First-principles data

AgFe(SeO4)2 (space group C2/m) | r²SCAN+U | net moment: 0.00 μB per atom
monoclinic Na2O7P2Pd (space group #15), Pd antisite on the Na site (Pd_{Na}) | r²SCAN with HSE06 band edges | relaxation energy (electron capture at charge +1): 0.96 eV | mean phonon energy (electron capture at charge +1): 62 meV | lower bound on the Huang Rhys factor (electron capture at charge +1): 15.7
MgAl4S7 (space group Pmn21) | r2SCAN meta-GGA | largest longitudinal e: 0.38 C/m² | largest longitudinal d: 8.5 pC/N | largest shear d: 19.4 pC/N | size of hydrostatic d: 5.4 pC/N | largest longitudinal g: 108 mV m/N | largest thickness coupling k2: 3.2 %
MoO3 (space group Pc) | r²SCAN + SOC | valence spin splitting: 0.00 meV | conduction spin splitting: 140 meV
orthorhombic Al3IrSr (space group #74) | r2SCAN meta-GGA | reflectance (450 nm): 48 % | reflectance (550 nm): 46 % | reflectance (633 nm): 49 % | reflectance (650 nm): 49 %
beta-B4Dy2O9 | r2SCAN meta-GGA (remark: 4f levels left out) | gap slope with pressure: 22.9 meV/GPa | calculated gap slope with log volume: -3.72 eV | calculated least direct gap slope with log volume: -5.35 eV | hydrostatic bulk modulus: 162 GPa
tetragonal AlCrO6Pt (space group #102), at 600 K | r2SCAN meta-GGA (remark: metallic, and in good metals electrons carry most of the heat; the lattice part leaves out scattering by electrons, so may be too high) | lattice thermal conductivity: 13 W/(m K) | isotopically pure lattice thermal conductivity: 13 W/(m K) | lattice thermal conductivity in 100 nm grains: 7.8 W/(m K) | lattice thermal diffusivity: 3.3 mm²/s | isochoric heat capacity: 3.86 MJ/(m³ K) | heat capacity weighted anharmonic linewidth percent of frequency: 1.7
trigonal Hf3Ir2Mn (space group #164) | r2SCAN meta-GGA | net moment: 0.00 μB per atom
trigonal CaIInO6 (space group #149) | r²SCAN+D3(BJ)-ATM | calculated smallest direct gap: 3.163 eV
BaSrAuO3 (space group C2/m) | r2SCAN meta-GGA | energy of formation: -2.06 eV per atom
tetragonal Ca2InNRu (space group #123) | r2SCAN meta-GGA | electrons per atom (filled shells, N 2p): 4.3 | band centre from the Fermi level (filled shells, N 2p): -4.61 eV
monoclinic FeSe2V (space group #14) | r2SCAN meta-GGA | mean field temperature: 2110 K | Curie Weiss temperature: -652 K
orthorhombic Er3Ga8Rh3 (space group #71) | r2SCAN meta-GGA | states at the Fermi level per eV per atom of its element (Er 5d): 0.57 | states at the Fermi level per eV per atom of its element (Rh 4d): 0.68 | states at the Fermi level per eV per atom of its element (Ga 4s): 0.031 | states at the Fermi level per eV per atom of its element (Ga 4p): 0.34
tetragonal As2Ge2NbTi (space group #99) | r2SCAN meta-GGA | mean interband ε2 from 800 to 2500 nm: 18
amorphous As36Ge5Se59 | r²SCAN+rVV10 (remark: a learned potential made the glass; this method failed its lab check; its conductivities tend to be low) | Allen-Feldman thermal conductivity (600 K): 0.146 W/(m K)
interface between largely disordered NiZr and amorphous ZrO2 | r²SCAN with HSE06 band edges (remark: a learned potential made the glass; doubtful) | hole barrier: 4.182 eV
trigonal NTi6 (space group #162), substitutional O on the N site (O_{N}), 1 in 4 | r2SCAN meta-GGA | lattice constant a: 5.112 Å | lattice constant c: 4.744 Å | mean distance from the doped site to its 6 nearest neighbours: 2.092 Å | change in volume per atom: -0.266 %
ilmenite-type MgMnO3, at 600 K | r²SCAN+U | cubic forces at classical thermal displacements percent of harmonic: 18 | four phonon percent of heat carrying phonons scattering: 8 | tunnelling percent of conductivity: 6
InP (001) covered by Ru | r²SCAN with HSE06 band edges (remark: this method failed a lab check: a barrier's change between two contacts on one III–V crystal; this method failed a lab check: a barrier's change between two nitrides or other such compounds on Si or Ge) | electron barrier: 0.310 eV | hole barrier: 1.03 eV [experiment: Ru on InP: Schottky barrier for holes 0.57 eV (in air)]
rhombohedral Ga5P4Sb (space group #160), at 6 GPa | evGW0@r²SCAN (remark: doubtful) | calculated smallest direct gap: 1.066 eV
tetragonal BiCaSc (space group #139) | r2SCAN meta-GGA (remark: the magnetic order is undecided) | largest atomic moment: 0.54 μB | magnetisation: 0.10 T | size of the spin polarisation at Fermi level: 55 % | lead of parallel spins over the best other order: 1 meV per magnetic atom
rhombohedral Li2TiO3 (lithium metatitanate) (space group #167) | HSE06 hybrid DFT | calculated band gap: 3.95 eV
scheelite-type BaMoO4 (space group I41/a) | r²SCAN+U | net moment: 0.00 μB per atom
orthorhombic BCsNa2O3 (space group #59) | r2SCAN meta-GGA | field gradient Vzz (Cs): -14.6 ×10²¹ V/m² | field gradient's asymmetry (Cs): 0.05 | quadrupole coupling size (Cs): 1.21 MHz | highest NQR line (Cs): 0.259 MHz | field gradient Vzz (Na): 0.72 ×10²¹ V/m² | field gradient's asymmetry (Na): 0.76